First-principles data

Calculations on amorphous Si59Na33B8 oxide with r²SCAN+rVV10 (remark: a learned potential made the glass) yield a mean bond length of 1.907 Å and a formation energy of -2.764 eV/atom.